[r2SCAN + spin-orbit coupling] Hg₂SIBr (space group C2/m, monoclinic): valence-band spin splitting = 0.00 meV, valence-band linear Rashba/Dresselhaus spin-splitting coefficient = 0.00 eV Å, spin splitting Δ_CB = 0.00 meV, coefficient α of the linear-in-k spin splitting in the conduction band = 0.00 eV Å
[DFT-r2SCAN] intermetallic Sc₄PdPt₂ (space group R3̄m, rhombohedral), (011̄2) surface, terminated by Pd over 2 Sc and, on the other side, terminated by 2 Sc over 2 Pt: surface energy averaged over both terminations = 1.31 J m-2, mean tensile surface stress averaged over in-plane directions = 2.1 N/m
[DFT-r2SCAN] intermetallic CoNi (space group P6̄m2, hexagonal): average net Bader charge per Co atom = 0.10 e, average net Bader charge per Ni atom = -0.10 e
[DFT-r2SCAN] InCr4NiSe8 (space group F-43m), +0.75% uniaxial strain along [001]: magnetic moment = 0.93 μB per atom
[r2SCAN+rVV10] Cr2CoGaO6 (space group R3), Ge substituting for Co, 1 in 4 (remark: doubtful: the cells may be in different spin or electronic states, so their differences needn't come from the stated change): net spin magnetic moment per cell = 31 Bohr magnetons, largest single-site spin moment (m_max) = 2.518 Bohr magnetons
[r2SCAN+SOC] intermetallic Sc₈RuCu₂ (space group P1̄, triclinic): mean density of states in a window of roughly ±0.4 eV centred on E_F = 0.718 states/eV per atom
[DFT-r2SCAN] TlAgS (thallium silver sulfide) (space group Pnma, orthorhombic) (remark: without LO-TO splitting): maximum zone-center phonon frequency (no LO-TO splitting) = 265 cm-1
[DFT-HSE06] Si₃C (space group P3m1, trigonal), at a pressure of 3 GPa: mean density of states in a window of roughly ±0.4 eV centred on E_F = 0.132 states/eV per atom
[LAK] L12 Fe₃Ga (space group Pm3̄m, cubic), biaxial ε_∥ = -2%, (001) plane: magnetic moment = 2.00 μB per atom
[rSCAN] ZrTiPdIn (space group P4mm): mean density of states in a window of roughly ±0.2 eV centred on E_F = 0.925 states/eV per atom
[DFT-r2SCAN] intermetallic Ca₃LaGa₂ (space group Pmc2₁, orthorhombic): 44 component of the elastic stiffness tensor in Voigt notation = 8.4 GPa, 55 component of the elastic stiffness tensor in Voigt notation = 29.2 GPa, 66 component of the elastic stiffness tensor in Voigt notation = 21.8 GPa
[DFT-r2SCAN] pyrite-type PbO2 (space group Pa-3): magnetic moment = 0.00 μB per atom
[r2SCAN+rVV10] PbO (lead oxide) (space group P2₁2₁2₁, orthorhombic), (100) surface, 7.9 Å thin film: surface ionization potential (IP) = 4.48 eV
[DFT-PBEsol] MgAgCl₃ (magnesium silver chloride) (space group P3̄1m, trigonal): wavenumber of the lowest-lying optical phonon at the Brillouin zone centre (negative if imaginary) = 33.45 cm-1, average ε_∞ = 3.559, static refractive index n(0) averaged over directions = 1.887, birefringence Δn (n_e − n_o) = -0.074
[r2SCAN+rVV10] intermetallic NiRh₇Pd₂ (space group C2, monoclinic): magnetic moment = 0.34 μB per atom
[DFT-r2SCAN] Sr3Ag2 (space group R-3): Fermi-level density of states = 0.65 per eV per atom
[Meep, on r2SCAN] intermetallic PrPdSn (space group Pnma, orthorhombic): photomask dense-line image contrast = 94.6 %, two-pitch best-focus delta of the mask = 8.5 nm
[r2SCAN and r2SCAN+rVV10] wurtzite InP (remark: signs depend on the cell's orientation): r33 = -2.75 pm/V, r13 = 1.08 pm/V, r51 = 1.07 pm/V
[WC] Li₂SrO₂ (lithium strontium oxide) (space group P3̄m1, trigonal): effective mass of electrons = 0.74 m_e
[DFT-r2SCAN] Mg₂MnTaN₄ (magnesium manganese tantalum nitride) (space group P2/m, monoclinic): abs(C_Q) for Ta = 2036 MHz, max. NQR freq. (Ta) = 436 MHz
[r2SCAN+U] MnSn₂SbO₈ (space group Cmmm, orthorhombic): dE_g/dP = 20.8 meV/GPa, calculated bandgap volume deformation potential α_V = -4.37 eV, calculated V(∂E_g^dir/∂V) = -4.48 eV, normalized volume derivative of the magnetic moment, (V/M)(dM/dV) = 0.22, bulk modulus = 210 GPa
[r2SCAN+rVV10] PtTeSe (space group P3m1, trigonal): Fermi-level density of states = 0.30 per eV per atom
[DFT-HSE06] bixbyite Y₂O₃, Ca dopant on an Y site adjacent to a N dopant on an O site (CaY–NO): (3+/2+) defect level above the top of the valence band = 1.41 eV, (3+/2+) defect level below the bottom of the conduction band = 4.25 eV, (2+/+) defect level above the top of the valence band = 2.08 eV, (2+/+) defect level below the bottom of the conduction band = 3.58 eV, (+/-) defect level above the top of the valence band = 2.15 eV, (+/-) defect level below the bottom of the conduction band = 3.51 eV
[DFT-HSE06] K₂CeUTe₄ (potassium cerium uranium telluride) (space group P2/m, monoclinic): calculated direct band gap = 1.11 eV
[DFT-r2SCAN] Ba2Ru2O7 (space group Fd-3m): maximum on-site magnetic moment = 1.42 Bohr magnetons, μ_0M_s = 0.02 T, absolute spin polarisation at the Fermi level = 35 %, min(E_non-FM) − E_FM = -56 meV per magnetic atom
[DFT-HSE06] SrSnZnSb₂ (strontium tin zinc antimonide) (space group Cmc2₁, orthorhombic): mean density of states in a window of roughly ±0.4 eV centred on E_F = 0.094 states/eV per atom
[DFT-r2SCAN] intermetallic Tb₄RhCd (space group F4̄3m, cubic): Im ε_inter at ħω = 3 eV = 13, Im ε_inter at ħω = 5 eV = 5.5
[DFT-PBEsol] Rb5Hg19 (space group I4/m), neutral Rb vacancy (17-fold site), 24-atom cell: mean density of states in a window of roughly ±0.4 eV centred on E_F = 0.335 states/eV per atom
[r2SCAN+rVV10 with HSE06 band edges] Mg₂CdZnSe₄ (magnesium cadmium zinc selenide) (space group I4̄2m, tetragonal), Li dopant on a Cd site (LiCd), under the most favorable growth conditions for the defect (remark: further charges may be stable): formation energy at the VBM for charge state +1 = 1.45 eV, formation energy at the VBM for charge state 0 = 1.05 eV, formation energy at the VBM for charge state -1 = 1.67 eV
[DFT-HSE06] CdBiSb (cadmium bismuth antimonide) (space group P1̄, triclinic): calculated band gap = 0.00 eV
[DFT-r2SCAN] B2 HoCd: closest Ho–Cd contact distance = 3.21 Å
[r2SCAN with HSE06 band edges] Sr₂YAg₅S₆ (strontium yttrium silver sulfide) (space group C2/m, monoclinic), interstitial H (Hᵢ), under the most favorable growth conditions for the defect: formation energy at the VBM for charge state +1 = 0.29 eV, formation energy at the VBM for charge state 0 = 2.08 eV, formation energy at the VBM for charge state -1 = 3.34 eV